Simulation summary

Q: What does r2SCAN+rVV10 shifted to the HSE06 gap give for Cs₂P₃Se₆ (P2₁/c, no. 14)?
A: The calculated blueshift of the absorption onset from the bandgap is 0.27 eV, the E_onset (direct absorption, α = 10/μm) is 2.87 eV, the direct absorption coefficient at 589 nm is 0.00 per μm and the ideal solar conversion efficiency of a 0.5 micron thick PV cell without phonon-assisted absorption is 12.6 %.

Task: estimate the r2SCAN shifted to the HSE06 gap result for Cu₃VTeS₃ (R3m, no. 160).
Answer: calculated blueshift of the absorption onset from the bandgap 0.51 eV, E_onset (direct absorption, α = 10/μm) 2.36 eV, direct absorption coefficient at 589 nm 0.30 per μm and ideal solar conversion efficiency of a 0.5 micron thick PV cell without phonon-assisted absorption 14.5 %

Q: What does r2SCAN shifted to the HSE06 gap give for TlCuPaS₃ (Cmcm, no. 63)?
A: The calculated blueshift of the absorption onset from the bandgap is 0.06 eV, the E_onset (direct absorption, α = 10/μm) is 2.61 eV, the direct absorption coefficient at 589 nm is 0.00 per μm and the ideal solar conversion efficiency of a 0.5 micron thick PV cell without phonon-assisted absorption is 15.3 %.

Task: estimate the r2SCAN+rVV10 shifted to the HSE06 gap result for Na₂LaHoTe₄ (P2/m, no. 10) (remark: 4f levels left out).
Answer: calculated blueshift of the absorption onset from the bandgap 0.80 eV, E_onset (direct absorption, α = 10/μm) 2.83 eV, direct absorption coefficient at 589 nm 0.029 per μm and ideal solar conversion efficiency of a 0.5 micron thick PV cell without phonon-assisted absorption 7.1 %

Q: What does r2SCAN+rVV10 shifted to the HSE06 gap give for C₂₆H₂₀N₂O₄S₄ (P1̄, no. 2)?
A: The calculated blueshift of the absorption onset from the bandgap is 0.00 eV, the E_onset (direct absorption, α = 10/μm) is 1.75 eV and the ideal solar conversion efficiency of a 0.5 micron thick PV cell without phonon-assisted absorption is 25.4 %.

Q: What does r2SCAN shifted to the HSE06 gap give for BaBeTh₂N₄ (Cmcm, no. 63)?
A: The calculated blueshift of the absorption onset from the bandgap is 0.70 eV, the E_onset (direct absorption, α = 10/μm) is 3.29 eV, the direct absorption coefficient at 589 nm is 0.00 per μm and the ideal solar conversion efficiency of a 0.5 micron thick PV cell without phonon-assisted absorption is 8.4 %.

Q: What does r2SCAN shifted to the HSE06 gap give for K₃PtO₂ (Pnnm, no. 58)?
A: The calculated blueshift of the absorption onset from the bandgap is 0.28 eV, the E_onset (direct absorption, α = 10/μm) is 4.15 eV, the direct absorption coefficient at 589 nm is 2.3 per μm and the ideal solar conversion efficiency of a 0.5 micron thick PV cell without phonon-assisted absorption is 6.0 %.

Q: What does r2SCAN+rVV10 shifted to the HSE06 gap give for Rb₂SeI₂Br₄ (I4/m, no. 87)?
A: The calculated blueshift of the absorption onset from the bandgap is 0.35 eV, the E_onset (direct absorption, α = 10/μm) is 2.44 eV, the direct absorption coefficient at 589 nm is 0.00 per μm and the ideal solar conversion efficiency of a 0.5 micron thick PV cell without phonon-assisted absorption is 14.5 %.

Task: estimate the r2SCAN shifted to the HSE06 gap result for Ca₃InP₃ (Pnma, no. 62).
Answer: calculated blueshift of the absorption onset from the bandgap 0.42 eV, E_onset (direct absorption, α = 10/μm) 2.69 eV, direct absorption coefficient at 589 nm 1.1 per μm and ideal solar conversion efficiency of a 0.5 micron thick PV cell without phonon-assisted absorption 16.6 %

Task: estimate the r2SCAN+rVV10 shifted to the HSE06 gap result for FrCuCl₄ (C2/c, no. 15).
Answer: calculated blueshift of the absorption onset from the bandgap 0.09 eV, E_onset (direct absorption, α = 10/μm) 2.12 eV and ideal solar conversion efficiency of a 0.5 micron thick PV cell without phonon-assisted absorption 24.8 %

Q: What does r2SCAN+rVV10 shifted to the HSE06 gap give for Pb2YUS6 (R3)?
A: The calculated blueshift of the absorption onset from the bandgap is 0.28 eV, the E_onset (direct absorption, α = 10/μm) is 2.68 eV, the direct absorption coefficient at 589 nm is 0.00 per μm and the ideal solar conversion efficiency of a 0.5 micron thick PV cell without phonon-assisted absorption is 11.8 %.

Task: estimate the r2SCAN+U shifted to the HSE06 gap result for Ag3MnO4 (C2/c).
Answer: calculated blueshift of the absorption onset from the bandgap 0.12 eV, E_onset (direct absorption, α = 10/μm) 2.12 eV, direct absorption coefficient at 589 nm 9.9 per μm and ideal solar conversion efficiency of a 0.5 micron thick PV cell without phonon-assisted absorption 26.8 %

Task: estimate the r2SCAN shifted to the HSE06 gap result for Li₂CeCu₂S₄ (C2/m, no. 12).
Answer: calculated blueshift of the absorption onset from the bandgap 0.10 eV, E_onset (direct absorption, α = 10/μm) 2.08 eV, direct absorption coefficient at 589 nm 11 per μm and ideal solar conversion efficiency of a 0.5 micron thick PV cell without phonon-assisted absorption 27.4 %

Task: estimate the r2SCAN shifted to the HSE06 gap result for EuGe(BO₃)₂ (R3̄, no. 148).
Answer: calculated blueshift of the absorption onset from the bandgap 0.11 eV, E_onset (direct absorption, α = 10/μm) 2.87 eV, direct absorption coefficient at 589 nm 0.00 per μm and ideal solar conversion efficiency of a 0.5 micron thick PV cell without phonon-assisted absorption 11.9 %

Task: estimate the r2SCAN shifted to the HSE06 gap+SOC result for CsKPbBr₄ (I4mm, no. 107).
Answer: calculated blueshift of the absorption onset from the bandgap 0.00 eV, E_onset (direct absorption, α = 10/μm) 3.26 eV, direct absorption coefficient at 589 nm 4.7 per μm and ideal solar conversion efficiency of a 0.5 micron thick PV cell without phonon-assisted absorption 22.8 %

Q: What does r2SCAN shifted to the HSE06 gap give for double perovskite Ca₂InOsO₆?
A: The calculated blueshift of the absorption onset from the bandgap is 0.33 eV, the E_onset (direct absorption, α = 10/μm) is 2.96 eV, the direct absorption coefficient at 589 nm is 0.00 per μm and the ideal solar conversion efficiency of a 0.5 micron thick PV cell without phonon-assisted absorption is 7.7 %.

Q: What does r2SCAN+U shifted to the HSE06 gap give for CaTaWO₆ (P4₂nm, no. 102)?
A: The calculated blueshift of the absorption onset from the bandgap is 0.16 eV, the E_onset (direct absorption, α = 10/μm) is 3.42 eV, the direct absorption coefficient at 589 nm is 3.1 per μm and the ideal solar conversion efficiency of a 0.5 micron thick PV cell without phonon-assisted absorption is 25.2 %.

Task: estimate the r2SCAN+U shifted to the HSE06 gap result for MnO(PO₄) (C2/c, no. 15).
Answer: calculated blueshift of the absorption onset from the bandgap 0.07 eV, E_onset (direct absorption, α = 10/μm) 3.45 eV, direct absorption coefficient at 589 nm 0.00 per μm and ideal solar conversion efficiency of a 0.5 micron thick PV cell without phonon-assisted absorption 16.1 %

Task: estimate the r2SCAN+rVV10 shifted to the HSE06 gap result for YInSe₂ (R3̄m, no. 166).
Answer: calculated blueshift of the absorption onset from the bandgap 1.01 eV, E_onset (direct absorption, α = 10/μm) 2.76 eV, direct absorption coefficient at 589 nm 0.081 per μm and ideal solar conversion efficiency of a 0.5 micron thick PV cell without phonon-assisted absorption 8.5 %

Q: What does r2SCAN+rVV10 shifted to the HSE06 gap give for Na₃Ce₃PaS₈ (R3̄m, no. 166)?
A: The calculated blueshift of the absorption onset from the bandgap is 0.09 eV, the E_onset (direct absorption, α = 10/μm) is 1.79 eV, the direct absorption coefficient at 589 nm is 7.9 per μm and the ideal solar conversion efficiency of a 0.5 micron thick PV cell without phonon-assisted absorption is 25.7 %.

Q: What does r2SCAN+U shifted to the HSE06 gap give for TlCeCu₂F₈ (I422, no. 97)?
A: The calculated blueshift of the absorption onset from the bandgap is 0.02 eV, the E_onset (direct absorption, α = 10/μm) is 1.93 eV and the direct absorption coefficient at 589 nm is 50 per μm.

Task: estimate the r2SCAN+rVV10 shifted to the HSE06 gap result for Cs₂ReIBr₅ (I4mm, no. 107).
Answer: calculated blueshift of the absorption onset from the bandgap 0.18 eV, E_onset (direct absorption, α = 10/μm) 2.96 eV, direct absorption coefficient at 589 nm 0.00 per μm and ideal solar conversion efficiency of a 0.5 micron thick PV cell without phonon-assisted absorption 5.3 %

Task: estimate the r2SCAN+rVV10 shifted to the HSE06 gap result for Rb₄OBrCl (Cmcm, no. 63).
Answer: calculated blueshift of the absorption onset from the bandgap 0.67 eV, E_onset (direct absorption, α = 10/μm) 5.82 eV, direct absorption coefficient at 589 nm 0.58 per μm and ideal solar conversion efficiency of a 0.5 micron thick PV cell without phonon-assisted absorption 15.2 %

Q: What does r2SCAN shifted to the HSE06 gap give for Cu₃AuS₂ (R3̄m, no. 166)?
A: The calculated blueshift of the absorption onset from the bandgap is 0.00 eV, the E_onset (direct absorption, α = 10/μm) is 2.97 eV, the direct absorption coefficient at 589 nm is 0.00 per μm and the ideal solar conversion efficiency of a 0.5 micron thick PV cell without phonon-assisted absorption is 9.2 %.